DFT results

Calculations on a fluorine-for-oxygen substitution in BaGeTeO6 in P312 (in the growth that favours it most) with r2SCAN with HSE06 band edges (remark: further charges may be stable) yield a charge-state +1 formation energy (E_F at the VB maximum) of -1.99 eV, a charge-state 0 formation energy (E_F at the VB maximum) of 1.82 eV and a charge-state -1 formation energy (E_F at the VB maximum) of 5.53 eV.
With GW (G0W0 from HSE06), we obtain for RbOsF6 in R-3 a computed VBM–CBM gap of 6.56 eV.
Calculations on CoPtGe4 in R-3m with r2SCAN meta-GGA yield an unscreened Drude plasma energy of 5.02 eV, a smallest principal Drude plasma energy ħω_p of 4.83 eV, a lowest-energy plasmon of 19.16 eV, a solar absorptance at zero transmittance of 41 %, a visible light transmittance of a 10 nm film of 24 % and an energy width ΔE of the hyperbolic window of 0.00 eV.
With HSE06 hybrid DFT, we obtain for CaY2Te4 in C2/m a total magnetic moment per atom of 0.00 μB/atom.